Formula & Symmetry & Case & Functional & Remark & Result & measured \\
\hline
RbLi₂BiI₆ & R3̄ & - & r2SCAN + spin-orbit coupling & - & SOC-induced valence-band spin splitting 0.00 meV; valence-band spin-splitting coefficient α 0.00 eV Å; split-off gap in the conduction band 1.47 eV; CB spin splitting 0.00 meV; spin-splitting coefficient α$_{CB}$ 0.00 eV Å & - \\
C$_{14}$H$_{12}$B$_2$O$_4$ & P2$_1$/c & - & r2SCAN+rVV10 shifted to the HSE06 gap & - & computed absorption onset energy minus bandgap 0.18 eV; E$_{onset}$ (direct absorption, α = 10/μm) 3.41 eV; direct optical absorption coefficient α at λ = 589 nm 0.00 per μm; ideal solar cell efficiency for a 0.5 μm thick absorber with direct absorption only 1.5 % & - \\
anti-CdCl2-type Cs$_2$O & R$\bar{3}$m & - & r2SCAN+rVV10 & - & Cs phonon band center 66 1/cm; O phonon band center 204 1/cm & - \\
AlBr$_2$Cl & Amm2 & - & r2SCAN+rVV10 shifted to the HSE06 gap & - & refractive index along the a axis at 589 nm 1.90; refractive index along the b axis at 589 nm 1.84; refractive index along the c axis at 589 nm 1.87 & - \\
BaTa4O6 & P4/mmm & - & WC & - & average volume per atom 13 Å³/atom & - \\
wurtzite GaN & P6$_3$mc & Zn$_\text{Ga}$–As$_\text{N}$ complex & HSE06 & As_N–Zn_Ga(+3) can rearrange into a lower defect; As_N–Zn_Ga can rearrange into a lower defect & pairing energy (Fermi level at the valence band maximum, energy released on pairing) 1.64 eV & - \\
luzonite-type In$_{0.25}$Ga$_{0.75}$N(110) surface & - & terminated by InGaN$_2$ over N, from the bulk band edges & r2SCAN & - & surface ionization potential (IP) 5.5 eV & - \\
Y$_3$InN & Pm$\bar{3}$m & - & r2SCAN with the coupling to phonons & - & linear specific heat coefficient γ$_{el}$ (r2SCAN, incl. any SOC correction) 5.65 mJ/(mol K²) & - \\
CuSb$_6$O$_8$(SO$_4$)$_2$ & P$\bar{1}$ & - & r2SCAN+rVV10 & - & bulk modulus 45 GPa & - \\
Mg2Zn3S4Se & Cm & neutral Zn vacancy (next to 4 S), 30-atom cell & SOGGA11 & doubtful: the moment doesn't fit the electron count, so bands are partly filled on this k-mesh & total spin magnetic moment of the cell 0.657 μB; highest spin moment of any atom 0.122 μB & - \\
MgHgSeS & R3m & - & HSE06 + spin-orbit coupling & - & thermopower S (undoped, T = 600 K) -617 μV K⁻¹; thermopower S (undoped, T = 900 K) -434 μV K⁻¹ & - \\
4Hb-TaS2 & P63/mmc & - & optB86b-vdW & - & density of states N(E) averaged over approximately E$_F$ ± 0.4 eV 0.522 states/eV per atom & - \\
O1-NiO2 & P-3m1 & -0.8% uniaxial strain along [1-100] & r2SCAN+rVV10 & doubtful & effective mass of electrons 0.76 m_e & - \\
SiC & P3m1 & P$_\text{C}$, Wyckoff 1a (0, 0, 0.55), at the chemical potential limit that most favors the defect & r2SCAN with HSE06 band edges & - & formation energy (E$_F$ = E$_g$/2) 1.23 eV & - \\
C$_{12}$H$_9$AuCl$_3$N$_3$ & P$\bar{1}$ & - & r2SCAN+rVV10 & - & electron density-of-states effective mass 4.3 m_e; conduction-band effective DOS at room temperature 2.3e+20 cm⁻³; energy separation between the two lowest conduction bands 0.03 eV; hole effective mass m$_p$* 10 m_e; effective hole mass for density of states calculations 8.1 m_e; hole effective density of states (Nv) at room temperature 5.8e+20 cm⁻³ & - \\
NaBaUCl6 & P-31c & - & r2SCAN+U & - & U–Cl nearest-neighbor distance 2.78 angstrom; Na–Cl nearest-neighbor distance 2.80 angstrom; Ba–Cl nearest-neighbor distance 3.09 angstrom & - \\
Sc$_5$IrAg$_4$ & P4/mmm & - & r2SCAN & - & unscreened plasma frequency 4.77 eV; √⟨v_F²⟩ 4.88 ×10⁵ m/s; ρ·λ 11.1 ×10⁻¹⁶ Ω m²; minimum plasma frequency 4.22 eV; largest principal value of ω$_p$ 5.02 eV; product of bulk resistivity and mean free path (ρ$_{0λ}$) along the optimal axis 10.2 ×10⁻¹⁶ Ω m² & - \\
Fe$_2$P$_2$O$_7$ & P2$_1$/c & - & r2SCAN+U & - & 3d orbital population per Fe atom (occupied states) 6.2; band center ε_3d − E$_{VBM}$ of occupied Fe states -3.34 eV; 3p orbital population per P atom (occupied states) 1.0; band center ε_3p − E$_{VBM}$ of occupied P states -6.96 eV; 2p orbital population per O atom (occupied states) 4.9; band center ε_2p − E$_{VBM}$ of occupied O states -4.79 eV & - \\
diaspore (AlO(OH)) & - & - & r2SCAN+D4 & - & heat of formation -2.5 eV atom⁻¹ & formation enthalpy -1001.3 kJ/mol (diaspore, 298.15 K) \\
In2Ga3 & R-3m & - & r2SCAN & - & product of resistivity and electron mean free path along the least favourable axis 11.3 ×10⁻¹⁶ Ω m² & - \\
tetragonal VNi$_3$(001)/TiO$_2$(112) [I4$_1$/amd] & - & - & r2SCAN+rVV10 & - & shortest interfacial contact distance 1.81 angstrom; interface dipole Δ -0.62 eV & - \\
CuHf4S8 & F-43m & - & r2SCAN & - & computed bandgap energy 0.0 eV & - \\
CrPt$_{12}$Al$_3$ & P4/mmm & - & r2SCAN & - & chromium 3d density of states at the Fermi energy per eV per chromium atom 2.38; platinum 5d density of states at the Fermi energy per eV per platinum atom 0.87; aluminum 3p density of states at the Fermi energy per eV per aluminum atom 0.10 & - \\
RuPtO$_4$ & Cmmm & - & r2SCAN & doubtful & lowest zone-centre optic mode frequency (negative when imaginary) 116.9 1/cm & - \\